We ran Boltzmann equation in the hybrid HSE06, with Cd's mass set to 200.6 on BeCdTe$_2$ (space group I$\bar{4}$2d) (temperature: 300, mass of: Cd, mass: 200.6) and found that its coherence fraction κ$_C$/κ$_L$ at 300 K (HSE06 phonon BTE, one element's mass changed) is 1.00 %, its relative contribution of four-phonon processes to the scattering of heat-carrying modes at 300 K, from the HSE06 Boltzmann transport equation with the atomic mass of one element modified is 11.0 %, its phonon mean free path at 50% cumulative lattice thermal conductivity at 300 K (BTE, HSE06, one element's mass changed) is 209.2 nm, its κ$_{lat}$(300 K) along the a axis from the BTE with HSE06 force constants and mass substitution on one element is 5.43 W/mK, its HSE06 phonon thermal conductivity in the b direction at 300 K from Boltzmann transport theory with one element's mass artificially altered is 5.43 W/mK and its κ$_{lat}$,c (300 K, BTE, HSE06, mass substitution on one element) is 4.78 W/mK.